According to HSE06, MgMnO3 (R-3) has a calculated direct band gap of 4.31 eV and a density of 4.41 g/cm³.
At the HSE06 level, the magnesium selenide MgSe2 (Pnnm, #58) shows a calculated direct band gap of 2.16 eV.
At the HSE06 level, the rubidium thorium fluoride Rb2ThF6 (P-62m, #189) shows a calculated direct band gap of 8.88 eV.
According to HSE06, K2In2SiS4 (P2_1, #4) has a calculated direct band gap of 2.51 eV.